CoOsS4 [P2_1/c, No. 14] | DFT (r2SCAN) | unit-cell volume 175.4 Å³ | number of atoms in the cell 12 | volume per atom 14.62 Å³
CaBeTeO5 [C2/c, No. 15] | DFT (r2SCAN) | unit cell volume 363.2 Å³ | number of atoms in the cell 32 | volume per atom 11.35 Å³
Pd2Pt6Si [Immm] | DFT (r2SCAN) | unit cell volume (Z = 2) 267.8 Å³
AuVCl6 [P-1, No. 2] | r2SCAN+U+rVV10 | unit cell volume (Z = 2) 438.7 Å³
SnSi2CGe2 [P3m1, No. 156] | PET-MAD-S 1.6 (machine-learned potential) | conventional cell volume (Z = 1) 116.6 Å³
Hf2Co2In [P4/mbm, No. 127] | r2SCAN+rVV10 | volume of the conventional unit cell (10 atoms) 162.5 Å³
CaSnTe2 [P4/mmm, No. 123] | DFT-PBEsol | unit cell volume 125.7 Å³ | number of formula units Z 1
manganese dioxide (MnO2) [R-3m, No. 166] | r2SCAN+U+rVV10 | cell volume (hexagonal axes, 18 atoms) 187.9 Å³
Tl2SrO4 [Pnma, No. 62] | DFT (r2SCAN) | volume of the conventional unit cell (Z = 4) 406.6 Å³
barium zincate (BaZnO2) [I-42d, No. 122] | HSEsol | cell volume (16 atoms) 244.5 Å³ | volume per atom 15.28 Å³
Ba4Zn6TlGaSn8 [I-42m, No. 121] | DFT (r2SCAN) | cell volume 1063 Å³ | number of formula units Z 2
MoTeSe [P6_3mc, No. 186] | r2SCAN+rVV10 | unit cell volume 137.8 Å³ | number of atoms in the cell 6 | volume per atom 22.97 Å³
FrCsPb2F6 [Fm-3m, No. 225] | PET-MAD-S 1.6+D3(BJ) (machine-learned potential) | unit-cell volume 897.0 Å³ | number of formula units Z 4
Ba2PrAlSe5 [Cmc2_1, No. 36] | r2SCAN+rVV10 | volume of the unit cell 1082 Å³ | number of atoms in the cell 36
ordered TaS0.5Se1.5 [Pm, No. 6] | PBE+D3(BJ) | volume of the unit cell 123.9 Å³ | number of atoms in the cell 6
KPb2F5 [I4/mcm, No. 140] | DFT-PBE | cell volume V 620.5 Å³ | number of formula units Z 4
CaNiC2 [Amm2, No. 38] | PET-OMAD-S (machine-learned potential) | cell volume V (8 atoms) 98.02 Å³ | volume per atom 12.25 Å³
ordered Zr0.5Hf0.5O2 [P-4m2, No. 115] | PET-MAD-S 1.6 (machine-learned potential) | unit cell volume (6 atoms) 67.24 Å³ | volume per atom 11.21 Å³
MgCdZn2O4 [P-42m] | DFT (r2SCAN) | unit cell volume 102.5 Å³ | number of formula units Z 1
YZrN2 [R-3m, No. 166] | MACE-MPA-0 (machine-learned potential) | volume of the unit cell (hexagonal axes, 12 atoms) 160.2 Å³
Zr3CN2 [Immm, No. 71] | DFT (LDA) | unit cell volume 143.8 Å³ | number of formula units Z 2
Al3BN3P [Cm, No. 8] | DFT (r2SCAN) | unit cell volume 180.1 Å³ | number of formula units Z 2 | volume per atom 11.26 Å³
Mo6AlSn [Pm-3, No. 200] | DFT (r2SCAN) | volume of the unit cell 127.2 Å³ | number of formula units Z 1
MgSnBi2 [P4/mmm, No. 123] | PET-OMat-S (machine-learned potential) | cell volume 114.5 Å³ | number of atoms in the cell 4
CsLiCl2 [I-4m2] | r2SCAN+rVV10 | unit cell volume 216.1 Å³ | number of formula units Z 2 | volume per atom 27.01 Å³
Pd3Ge2 [Cmcm, No. 63] | r2SCAN+rVV10 | unit cell volume 312.4 Å³ | number of formula units Z 4 | volume per atom 15.62 Å³
Mo6ZnSi [Pm-3, No. 200] | TPSS | unit cell volume 118.3 Å³ | number of atoms in the cell 8 | volume per atom 14.79 Å³
In3GaPa12N24 [Cm, No. 8] | DFT (r2SCAN) | unit cell volume 1149 Å³ | number of formula units Z 2
TiMoN [I4_1md, No. 109] | DFT (r2SCAN) | cell volume V 144.1 Å³ | number of formula units Z 4
LaGaTcO5 [Pbam, No. 55] | DFT (r2SCAN) | cell volume (32 atoms) 399.0 Å³ | volume per atom 12.47 Å³
PbSn4Te5 [I4/mmm, No. 139] | DFT (r2SCAN) | unit-cell volume (20 atoms) 658.0 Å³
NbSSe [R3m] | GFN1-xTB (tight binding) | conventional cell volume (hexagonal axes) 147.5 Å³ | number of formula units Z 3